Calculations on VBO4 (P-1) with r2SCAN shifted to the HSE06 gap yield an absorption threshold for vertical transitions at α = 1 μm⁻¹ of 4.25 eV, a theoretical optical absorption onset relative to Eg of 0.06 eV, an absorption threshold for vertical transitions at α = 10 μm⁻¹ of 4.64 eV, a direct-transition absorption coefficient α(589 nm) of 0.00 per μm and a theoretical maximum power conversion efficiency of a 0.5 μm thick solar cell from direct absorption of 0.0 %.
With r2SCAN shifted to the HSE06 gap, we obtain for Na3Sm3HfS8 (R-3m, #166) (remark: 4f levels left out) an absorption threshold for vertical transitions at α = 1 μm⁻¹ of 3.48 eV, a theoretical optical absorption onset relative to Eg of 0.70 eV, an absorption threshold for vertical transitions at α = 10 μm⁻¹ of 3.64 eV, a direct-transition absorption coefficient α(589 nm) of 0.00 per μm and a theoretical maximum power conversion efficiency of a 0.5 μm thick solar cell from direct absorption of 2.6 %.